| Compound | Symmetry | Theory | Remark | ΔEf [eV per atom] |
|---|---|---|---|---|
| Mo2SSeTe2 | R3m | rVV10 | - | -0.4 |
| Dy3GaO6 | Cmc21 | HSE06 hybrid DFT | - | -3.3 |
| CsTiPo2 | C2/c | r²SCAN+rVV10 | - | -0.8 |
| Ta4CoB | P4/mcc | r2SCAN meta-GGA | - | -0.3 |
| BaTi2As2 | I4/mmm | r2SCAN meta-GGA | - | -1.1 |
| Rb3PmTb2Se6 | C2/m | r²SCAN+rVV10 | - | -2.0 |
| Y5In2O2 | Imma | r2SCAN meta-GGA | - | -1.7 |
| sodium tricyanomethanide | P-1 | r2SCAN meta-GGA | - | 0.1 |
| C8H10N4Se2 | C2/c | r²SCAN+rVV10 | - | 0.0 |
| Ba2SrSnS4 | Imma | r²SCAN+rVV10 | - | -1.9 |
| Ac(CN2)Br | P21/m | r2SCAN meta-GGA | - | -1.4 |
| SrPb2Te3 | P-3m1 | PET-OMat-S (machine-learned potential) | - | -0.8 |
| Cs3TeO4Cl | P-43m | DFT (PBEsol) | - | -1.6 |
| NiAuPd3Al | P-6m2 | HSE06 hybrid DFT | doubtful: it includes the strain energy of another functional's geometry | -0.3 |
| Bi4TeSe5 | Cm | AM05 | doubtful: it includes the strain energy of another functional's geometry | -0.4 |
| SrSnP | P4/nmm | PET-OMAD-S (machine-learned potential) | - | -0.8 |
| scheelite-type zirconium germanate | - | B3LYP | - | -2.7 |
| Zr5RuSb2 | I4/mcm | r2SCAN meta-GGA | - | -0.7 |
| Ca7LaF16 | Fm-3m | PBE0 | - | -4.0 |
| HfZrN | P3m1 | PET-OMat-S (machine-learned potential) | - | -1.3 |
| CsCN7 | P212121 | r2SCAN meta-GGA | - | 0.2 |
| InPu2Br6 | P-31m | r²SCAN+rVV10 | - | -1.6 |
| Sc6CuIn5 | Cmmm | r2SCAN meta-GGA | - | -0.5 |
| Ta3WBe5B3 | P-6m2 | r2SCAN meta-GGA | - | -0.5 |